First-principles data

Calculations on IrCuAl2 (P4/mmm, tetragonal) with PET-OMat-S (machine-learned potential) yield a cell volume of 54.15 Å³, a number of formula units Z of 1 and a volume per atom of 13.54 Å³.

With r2SCAN+D3(BJ)-ATM, we obtain for Ti8C5 (R-3m) a cell volume (hexagonal axes, 39 atoms) of 477.1 Å³.

Calculations on BaVS3 (Cmc21) with r2SCAN meta-GGA yield a cell volume of 466.8 Å³ and a number of atoms in the cell of 20.

Calculations on LaRhGa4Si2 (P4/mmm, tetragonal) with DFT (PBEsol) yield a cell volume (Z = 1) of 143.5 Å³.

With MACE-MPA-0 (machine-learned potential), we obtain for Mo3Te2S2 (C2/m, monoclinic) a cell volume of 274.5 Å³ and a number of formula units Z of 2.

With DFT (PBEsol), we obtain for LaLuO3 (Pnma, orthorhombic) a cell volume (20 atoms) of 288.5 Å³ and a volume per atom of 14.42 Å³.

Calculations on Zr3W (Pm-3n, cubic) with EAM (force field) yield a cell volume of 170.9 Å³, a number of atoms in the cell of 8 and a volume per atom of 21.36 Å³.

With DFT (PBEsol), we obtain for LaTaO4 (Pmn21, orthorhombic) a cell volume (Z = 2) of 288.2 Å³.

Calculations on AuNi2In (F222) with SevenNet-0 (machine-learned potential) yield a cell volume of 241.5 Å³, a number of atoms in the cell of 16 and a volume per atom of 15.10 Å³.

Calculations on D019 YAl3 with optB86b-vdW yield a cell volume (8 atoms) of 156.2 Å³ and a volume per atom of 19.53 Å³.

With MS2, we obtain for rock-salt ZnTe (Fm-3m, cubic) a cell volume of 179.1 Å³ and a number of atoms in the cell of 8.

Calculations on Sr4Ga3Ge (Pmm2, orthorhombic) with r2SCAN meta-GGA yield a cell volume (Z = 1) of 244.6 Å³.